Calculated properties

- trigonal Cd2MgS3 in P-3m1, No. 164, ε_biax = +4.5% in the (0001) plane, all other strains zero: r²SCAN calculated band gap 1.33 eV
- monoclinic Bi2Na2O2SSe in Cm, No. 8: HSE06 calculated band gap 2.01 eV
- tetragonal AgGe2IrSr in I-4m2, No. 119: HSEsol+SOC calculated band gap 0.00 eV
- orthorhombic HfN4Nb2Ta in Pmm2, No. 25, using the TaNb2VN4 cell parameters: HSE06 calculated band gap 0.00 eV
- monoclinic CrMnO8P2 in P21/m, No. 11: HSE06 calculated band gap 2.99 eV
- LiVN2 in I-42d: HSE06 calculated band gap 2.26 eV
- orthorhombic CsInP2Rb2 in Ibam, No. 72: HSE06 calculated band gap 1.30 eV
- orthorhombic In10MgS6Se10 in Pnnm, No. 58: HSE06 calculated band gap 0.89 eV
- Pt3B in P6322: r²SCAN calculated band gap 0.00 eV
- tetragonal F6ORa4 in P42/nmc, No. 137: DD-RSH-CAM with spin-orbit coupling calculated band gap 6.62 eV
- triclinic C10H14FeN4O12 in P-1, No. 2: HSE06 calculated band gap 1.84 eV
- cubic magnesium orthogermanate in Fd-3m, No. 227, uniaxial strain ∥ [001]: +3.6%, transverse dimensions constant: PBEsol calculated band gap 2.96 eV; vs experimental value: Mg2GeO4 (spinel, Fd-3m): optical gap 5.1 eV (film, spectroscopic ellipsometry)
- hexagonal AgBa2LiP2 in P-6m2, No. 187: PBEsol calculated band gap 0.48 eV
- triclinic AgBi11In20Se48 in P1, No. 1: r2SCAN+rVV10 calculated band gap 1.41 eV
- monoclinic BiCa2Cl8Tl in P2/m, No. 10: HSE06 calculated band gap 3.51 eV
- PdCrSnO6 in P42nm: HSE06 calculated band gap 2.26 eV
- orthorhombic GeSi2Ti2V in Cmmm, No. 65, (010) surface plane, 8.6 Å thick: HSE06 calculated band gap 0.00 eV
- trigonal I6SnZr in P-31c, No. 163: HSE06 calculated band gap 2.12 eV
- trigonal BiGaSe in P3m1, No. 156: HSE06 calculated band gap 0.00 eV
- orthorhombic iron disilicide in Cmce, No. 64: HSE06 calculated band gap 1.60 eV; vs experimental value: band gap 0.87 eV (β, orthorhombic, 298 K, direct)
- LaAsP4 in P21/m: HSE06 calculated band gap 0.61 eV
- TiPt9Ga2 in P4/mmm: r²SCAN calculated band gap 0.00 eV
- trigonal C2MoSiTi2 in P3m1, No. 156: r2SCAN+SOC calculated band gap 0.00 eV
- rhombohedral F12OsRb6 in R-3, No. 148: HSE06 calculated band gap 0.11 eV